Calculated properties

formula; space group; case; theory; static permittivity entered in the AMSET transport calculation; polar phonon effective energy ħω_eff [meV]
Cs4NbInP4; I222; temperature: 900, bands: hse06, carriers: holes, doping: 19; phonons at Γ and the response to a field (r²SCAN); 10.1; 16
Mg3ZnSb4; P2_1; temperature: 300, bands: hse06, carriers: electrons, doping: 19; phonons at Γ and the response to a field (r²SCAN+rVV10); 20.7; 19